Calculated properties

According to r²SCAN+U, CaMnGe2O7 (space group C2) has an E_VBM − E_VBM(opposite spin) of 0.04 eV and a fully spin-polarised energy range at the bottom of the conduction band of 1.52 eV.

At the r²SCAN+U level, Li2NiNpO6 (space group #1) shows an E_VBM − E_VBM(opposite spin) of 0.22 eV and a fully spin-polarised energy range at the bottom of the conduction band of 0.63 eV.

At the r²SCAN+U level, MnV5(PO4)6 (space group #1) shows an E_VBM − E_VBM(opposite spin) of 0.20 eV and a fully spin-polarised energy range at the bottom of the conduction band of 1.31 eV.

At the r²SCAN+rVV10 level, elpasolite Cs2LiGdBr6 shows an E_VBM − E_VBM(opposite spin) of 0.00 eV and a fully spin-polarised energy range at the bottom of the conduction band of 0.90 eV.

At the r²SCAN+U level, CsCaTiF6 (space group #12) shows an E_VBM − E_VBM(opposite spin) of 4.24 eV and a fully spin-polarised energy range at the bottom of the conduction band of 0.60 eV.